With vdW-DF3-opt2, we obtain for Bi$_2$Pb$_2$Te$_5$ [P-3m1] a cell volume of 315.4 Å³ and a number of formula units Z of 1. With PBEsol, we obtain for Na4Zn3HgAs4 [I-42m] a cell volume of 499.3 Å³ and a number of formula units Z of 2. With r²SCAN+rVV10, we obtain for CsOH·4H2O [Amm2] a cell volume (Z = 2) of 273.6 Å³ and a volume per atom of 9.120 Å³. Calculations on Ti$_8$ScN$_9$ [I4/mmm] with r2SCAN yield a cell volume of 347.8 Å³ and a number of atoms in the cell of 36. With r2SCAN, we obtain for Ti5AlBi [I4/mmm] a cell volume of 510.7 Å³ and a number of formula units Z of 4. Calculations on Al$_{15}$Zr$_7$HfSc$_{17}$C$_{32}$ [Cm] with r2SCAN yield a cell volume of 1788 Å³ and a number of atoms in the cell of 144. With MACE-MPA-0 (machine-learned potential), we obtain for SnAg$_4$Au [C2/m] a cell volume (Z = 2) of 227.3 Å³. Calculations on Au$_2$Pt$_3$Mg$_3$B [P-62m] with revTPSS yield a cell volume (9 atoms) of 135.5 Å³. With revTPSS, we obtain for B11 AuTi [P4/nmm] a cell volume of 66.00 Å³ and a number of atoms in the cell of 4. Calculations on GaAl7Ta16O48 [Fmmm] with r2SCAN yield a cell volume of 3102 Å³, a number of formula units Z of 4 and a volume per atom of 10.77 Å³. With r2SCAN, we obtain for NaGaTaN3 [P63mc] a cell volume of 142.2 Å³ and a number of formula units Z of 2. Calculations on Sn$_6$Ca [R-3m] with r2SCAN yield a cell volume (hexagonal axes) of 711.1 Å³ and a number of formula units Z of 3. Calculations on Na$_2$BH$_4$ [P3m1] with r2SCAN yield a cell volume of 103.5 Å³, a number of formula units Z of 1 and a volume per atom of 14.79 Å³. Calculations on Zn$_4$S$_3$Se [P-4m2] with PBEsol yield a cell volume (8 atoms) of 160.1 Å³. Calculations on ThInBaTlTe$_5$ [Cmc2$_1$] with r²SCAN+rVV10 yield a cell volume (Z = 4) of 1329 Å³. With SevenNet-0 (machine-learned potential), we obtain for Sc$_2$BaS$_3$ [P-3m1] a cell volume (6 atoms) of 133.0 Å³. Calculations on NaCu2LaP2 [P-3m1] with r2SCAN yield a cell volume of 113.9 Å³ and a number of formula units Z of 1. Calculations on Y2InN3 [I4/mmm] with PBE yield a cell volume (Z = 2) of 170.2 Å³. With LDA, we obtain for Cs$_2$SiS$_3$ [C2/m] a cell volume (24 atoms) of 728.4 Å³. With r2SCAN, we obtain for ScB$_4$ [P4/mbm] a cell volume (20 atoms) of 187.6 Å³. With r2SCAN, we obtain for LiScSeTe [P3m1] a cell volume (4 atoms) of 102.5 Å³. With PBE0, we obtain for GaBiAg$_2$Se$_4$ [I-4] a cell volume (Z = 2) of 456.8 Å³. With AM05, we obtain for platinum diboride (PtB$_2$) [Pmmn] a cell volume of 58.47 Å³, a number of formula units Z of 2 and a volume per atom of 9.745 Å³. Calculations on Zn$_3$Au$_2$CuPd$_6$ [Cmmm] with HSEsol yield a cell volume (Z = 2) of 343.0 Å³ and a volume per atom of 14.29 Å³. Calculations on SnZnRb$_2$Te$_4$ [I-42m] with PBEsol yield a cell volume (16 atoms) of 543.8 Å³. With r²SCAN+U, we obtain for Tl$_2$MnP$_2$O$_{10}$H$_2$ [P2$_1$/c] a cell volume (34 atoms) of 410.4 Å³. With r2SCAN, we obtain for GaCa$_3$O [Imma] a cell volume of 433.8 Å³ and a number of formula units Z of 4. Calculations on zavaritskite (bismuth oxyfluoride) [P4/nmm] with r2SCAN yield a cell volume of 87.00 Å³, a number of atoms in the cell of 6 and a volume per atom of 14.50 Å³. Calculations on LiCuGa2S4 [Ama2] with PET-OMat-S (machine-learned potential) yield a cell volume (Z = 4) of 627.7 Å³ and a volume per atom of 19.62 Å³. Calculations on CuAt [F-43m] with PET-MAD-S 1.6 (machine-learned potential) yield a cell volume of 238.5 Å³ and a number of formula units Z of 4. With MACE-MPA-0 (machine-learned potential), we obtain for W$_3$Si [P4$_2$/nbc] a cell volume (Z = 8) of 478.4 Å³. With r2SCAN, we obtain for hafnium(IV) nitride (Hf$_3$N$_4$) [C2/m] a cell volume of 183.8 Å³ and a number of formula units Z of 2.